First-principles data

Compound	Space group	Theory	Result
HfSnS3Se	P3m1	PBE+D3(BJ)	volume of the conventional unit cell 137.2 Å³; number of formula units Z 1
InGa4AlN6	P3m1, trigonal	GFN1-xTB (tight binding)	volume of the conventional unit cell (12 atoms) 162.3 Å³
LaAuSi3	I4mm, tetragonal	r²SCAN	unit-cell volume 191.8 Å³; number of atoms in the cell 10
CuGa3As2Se2	P-4m2, tetragonal	r2SCAN+rVV10	conventional cell volume 176.4 Å³; number of formula units Z 1
Ti3Fe5RuSi3	Imm2	rev-vdW-DF2	unit-cell volume (Z = 2) 281.3 Å³; volume per atom 11.72 Å³
ZrTaNbN	P4/nmm	r²SCAN	conventional cell volume 123.0 Å³; number of formula units Z 2; volume per atom 15.38 Å³
NbO2	P2_1/c, monoclinic	r²SCAN	cell volume V (Z = 4) 140.9 Å³
B1 LaSb	-	r2SCAN+rVV10	cell volume 278.6 Å³; number of atoms in the cell 8
CsPbI3	Cmcm, orthorhombic	GGA-PBEsol	volume of the conventional unit cell 886.9 Å³; number of formula units Z 4
Mg3Hg4S2Se5	R3m, rhombohedral	GGA-PBE	unit cell volume (hexagonal axes, 42 atoms) 1176 Å³
ordered PbSe0.5Te0.5	Pm, monoclinic	GGA-PBE	unit cell volume 394.3 Å³; number of atoms in the cell 12
Bi-I	-	HSE12	volume of the conventional unit cell (hexagonal axes) 216.2 Å³; number of atoms in the cell 6
Sr2HgGe	I4/mmm, tetragonal	MACE-MPA-0 (machine-learned potential)	unit-cell volume 243.0 Å³; number of atoms in the cell 8
Pb3O4	P2_1/c, monoclinic	LDA	conventional cell volume (Z = 2) 243.4 Å³
MgZn3O4	C2/m, monoclinic	HSE	cell volume V 400.9 Å³; number of formula units Z 4
Ca2Au5Zn5	Pmmm, orthorhombic	r²SCAN	unit cell volume 224.2 Å³; number of formula units Z 1